r2SCAN+D3(BJ) predicts that nitrogen in No. 194 (remark: doubtful: two programs disagree under rev-vdW-DF2) has a volume of the unit cell of 80.36 Å³ and a number of atoms in the cell of 4.
SOGGA gives Nb3Ta in No. 225 a volume of the unit cell of 278.7 Å³ and a number of atoms in the cell of 16.
PET-OMAD-S (machine-learned potential) predicts that HfZrC in No. 156 has a volume of the unit cell of 49.63 Å³ and a number of atoms in the cell of 3.
r2SCAN+rVV10 gives antimony telluroiodide in No. 62 a volume of the unit cell (Z = 4) of 426.6 Å³.